Computed values

tetragonal BiCrIrO<sub>6</sub> [P4<sub>2</sub>nm] by r²SCAN+U → electron occupation of the 5d subshell per iridium atom 6.5, occupied Ir 5d band centre relative to E<sub>F</sub> -4.06 eV, electron occupation of the 2p subshell per oxygen atom 4.9, occupied O 2p band centre relative to E<sub>F</sub> -4.47 eV
trigonal BaCa<sub>2</sub>O<sub>3</sub> [P-3m1] by DFT (r2SCAN) → r2SCAN-calculated ε<sub>inf</sub> 3.77
hexagonal NaTaSeS [P6<sub>3</sub>mc] by r²SCAN shifted to the HSE06 gap → computed absorption edge offset above E<sub>g</sub> 0.86 eV, direct absorption edge (α = 10 μm⁻¹) 1.89 eV, absorption coefficient at 589 nm from direct transitions 23 per μm, ideal solar cell efficiency η (thickness L = 0.5 μm, direct absorption) 11.2 %
orthorhombic Co<sub>2</sub>PtNiAlSi [I2<sub>1</sub>2<sub>1</sub>2<sub>1</sub>], -1% biaxial strain parallel to (100) by SG4 → atomic volume 13.1 Å^3/atom
ilmenite-type CaSnO<sub>3</sub>, electron carriers by r²SCAN with spin–orbit coupling → Seebeck coefficient S at T = 600 K and doping concentration 1e+18 cm⁻³ -464 uV/K, Seebeck coefficient S at T = 600 K and doping concentration 1e+19 cm⁻³ -270 uV/K, Seebeck coefficient S at T = 600 K and doping concentration 1e+20 cm⁻³ -104 uV/K
monoclinic TaV<sub>3</sub>Ru<sub>6</sub> [P2<sub>1</sub>/m] by DFT (r2SCAN) → Ta-5d N(E<sub>F</sub>) per eV per Ta atom 0.23, V-3d N(E<sub>F</sub>) per eV per V atom 0.66, Ru-4d N(E<sub>F</sub>) per eV per Ru atom 0.45
orthorhombic ZrCu [Pnma] by DFT (r2SCAN) → unsigned quadrupole coupling constant (QCC) of Cu 20.0 MHz, highest zero-field quadrupole resonance frequency of the Cu nuclei 10.1 MHz
orthorhombic CsOH [Cmc2<sub>1</sub>] by revPBE+D3 → atomic volume 19.7 Å^3/atom
Ga5N2P2Sb [R3m] by SevenNet-0 (machine-learned potential) → bulk modulus K 60 GPa
tetragonal Ca<sub>4</sub>PdAu<sub>3</sub> [I4/mmm] by DFT (r2SCAN) → unsigned quadrupole coupling constant (QCC) of Pd 17.9 MHz, highest zero-field quadrupole resonance frequency of the Pd nuclei 5.36 MHz
ZrZn3 [Pmmn] by DFT (r2SCAN) → atomic volume 16.2 Å^3/atom
orthorhombic RbLiO [Pnma], T/K = 300 by DFT (r2SCAN) → median free path of the heat carriers 3.5 nm, κ-weighted median phonon speed 2.7 km s⁻¹, thermal-conductivity-weighted median phonon lifetime 1.0 ps
triclinic Gd<sub>4</sub>Zr<sub>3</sub>O<sub>12</sub> [P-1], Zr 3d5/2 core-level photoemission by hybrid DFT (HSE06) → core-electron binding energy (CEBE) measured from the VB top 177.77 eV
rhombohedral SrLaSn<sub>6</sub> [R-3m] by DFT (r2SCAN) → unscreened Drude ħω_p 4.41 eV, lowest bare plasma energy over all polarisations 3.59 eV, lowest bulk plasmon energy 12.77 eV, plasmonic figure of merit −ε′/ε″ at 633 nm 0.70, absorptance averaged over the solar spectrum in the opaque limit 27 %, daylight transmittance of a 10 nm film 20 %
P-6m2 WN(10-12) on P-43m Cu3TaSe4(100) by r²SCAN+rVV10 → shortest interatomic distance across the interface 2.45 Å
beta-NaGaO<sub>2</sub>, start: r²SCAN by G0W0 from r²SCAN → min. E<sub>g</sub>^dir (G0W0, r2SCAN start) 5.79 eV, minimum direct gap minus fundamental gap from G0W0 on top of r2SCAN 0.00 eV
tetragonal Y<sub>2</sub>Ti<sub>2</sub>O<sub>5</sub>S<sub>2</sub> [I4/mmm], electron carriers by HSE06 with spin–orbit coupling → Seebeck coefficient S at T = 300 K and doping concentration 1e+18 cm⁻³ -562 uV/K, Seebeck coefficient S at T = 300 K and doping concentration 1e+19 cm⁻³ -365 uV/K, Seebeck coefficient S at T = 300 K and doping concentration 1e+20 cm⁻³ -173 uV/K, Seebeck coefficient S at T = 300 K and doping concentration 1e+21 cm⁻³ -30 uV/K
monoclinic YTaO<sub>4</sub> [P2<sub>1</sub>/c], electron carriers by HSE06 with spin–orbit coupling → Seebeck coefficient S at T = 300 K and doping concentration 1e+18 cm⁻³ -528 uV/K, Seebeck coefficient S at T = 300 K and doping concentration 1e+19 cm⁻³ -333 uV/K, Seebeck coefficient S at T = 300 K and doping concentration 1e+20 cm⁻³ -156 uV/K, Seebeck coefficient S at T = 300 K and doping concentration 1e+21 cm⁻³ -29 uV/K
orthorhombic YPS [Pnma], sulfur-site nitrogen, 4c site at fractional coordinates (0.01, 0.25, 0.32), growth optimized for forming this defect by r²SCAN with HSE06 band edges (remark: further charges may be stable) → formation energy ΔE<sub>f</sub> with the Fermi level at the center of the bandgap 2.36 eV
hexagonal Ru(0001) on an orthorhombic BaTiO<sub>3</sub>(010) substrate by r²SCAN+rVV10 (remark: this method failed a lab check: work of separation) → interface separation energy 1.31 J/m2
CaAgCuSi2 [I-4m2], at 6 GPa by hybrid DFT (HSE06) → lowest optical-branch frequency at the BZ center (negative for an imaginary mode) 119.8 cm^-1
tetragonal ordered Cs<sub>0.5</sub>Na<sub>0.5</sub>Br [P4/nmm], -1.5% biaxial strain parallel to (001) by optB88-vdW → hole effective mass (harmonic mean over directions) 1.248 m0
monoclinic NiMnP<sub>2</sub>O<sub>7</sub> [C2] by hybrid DFT (HSE06) → formation enthalpy -2.20 eV/atom
niahite (NH<sub>4</sub>MnPO<sub>4</sub>·H<sub>2</sub>O) by r²SCAN+U+rVV10 (remark: has imaginary modes; without LO-TO splitting) → top zone-centre optical mode 3565 cm^-1